Computed values

NaC$_2$O$_3$N$_2$H$_3$ (space group P2$_1$/m); GW (G0W0 from r²SCAN); theoretical minimum direct energy gap 4.70 eV; QP weight at the VBM 0.77; Z(CBM) 0.78
ZrCa$_2$Si$_4$O$_{12}$ (space group P2$_1$/m), (010) surface, outermost layer a half-occupied layer of CaO$_2$, subsurface Si$_2$O; r2SCAN; outward relaxation of surface Ca atoms relative to the slab center -0.09 angstrom; outward relaxation of surface O atoms relative to the slab center 0.02 angstrom
PdYGeSi (space group Cmcm); PBEsol; V/N 18.3 A^3/atom
amorphous As43Si8Se26.9S22.1; a learned potential; density 3.542 g/cm3; number density of atoms 33.955 atoms/nm³; ⟨CN⟩ 2.598